First-principles data

r2SCAN meta-GGA predicts that B3 Na3 O9 Pm2 in #38 has a m_e* (DOS) of 0.55 m₀, an effective density of states in the conduction band at room temperature of 1e+19 per cm³, an energy separation to the next conduction band of 1.64 eV, a hole mass of 3.2 m₀, a hole density-of-states effective mass of 4.0 m₀ and a 300 K effective density of valence-band states N_V of 2e+20 per cm³.